Calculated properties

formula & symmetry & system & theory & remark & result \\
\hline
La2Pt2Al & Immm & - & MACE-MPA-0 (machine-learned potential) & without LO-TO splitting & top zone-centre optical mode 269 cm^-1 \\
Sr3GeTe4 & Pmn2_1 & - & r2SCAN+rVV10 & - & ω_max 174 cm^-1; highest LO phonon frequency at Γ 174 cm^-1; average phonon frequency 97 cm^-1; first-moment Debye temperature 187 K; largest gap in the vibrational density of states (VDOS) 0 cm^-1; zero-point energy correction 18.1 meV/atom \\
GaCu2DySr2O7 & Ima2 & - & r2SCAN & 4f levels left out & energy above hull (E_hull) 0.0 meV/atom; density ρ 6.41 g cm⁻³; M_tot (excl. 4f) 0.00 μB per formula unit \\
amorphous Al2O3 & - & S on O's site & HSE06 & this method missed its lab check; a learned potential made the glass; often inside a band & standard deviation over sites of the vertical charge transition level above the VBM, charge +1 to +2 0.14 eV; standard deviation over sites of the vertical charge transition level above the VBM, charge 0 to +1 0.30 eV \\
K3LiPu2O9 & P-3m1 & - & r2SCAN+U & - & Pu-projected spin moment magnitude from a calculation with spin-orbit coupling 1.19 Bohr magnetons \\
AlPdF7 & C222_1 & - & r2SCAN & - & magnetic moment 0.00 μB/atom \\
SnSrO3 & R-3c & p-type transport & r2SCAN+SOC & - & S (900 K, doping 1e+18 cm⁻³) 823 μV/K; S (900 K, doping 1e+19 cm⁻³) 625 μV/K; S (900 K, doping 1e+20 cm⁻³) 427 μV/K; S (900 K, doping 1e+21 cm⁻³) 232 μV/K \\
orpiment (As2S3) & P2_1/c & germanium-for-arsenic substitution (GeAs), 4e Wyckoff site, (x, y, z) = (0.38, 0.18, 0.01) & r2SCAN+rVV10 with HSE06 band edges & - & trap level Et − Ev (0/-) 1.09 eV; trap depth Ec − Et (0/-) 1.63 eV \\
CoAu2Te5 & C2/m & - & r2SCAN+rVV10 & - & magnetic moment 0.00 μB/atom \\
Sc2Cl2I3Br & P1 & - & rVV10 & - & atomic volume 34.0 Å³ per atom \\
Pb3Fe3Ru3TiHf2 & Imm2 & - & SCAN+rVV10 & doubtful: the gap is so narrow that the bands may be crossed or inverted & calculated minimum direct band gap 0.125 eV \\
HfSrS3 & Pmc2_1 & - & r2SCAN & - & E_f -2.04 eV atom⁻¹ \\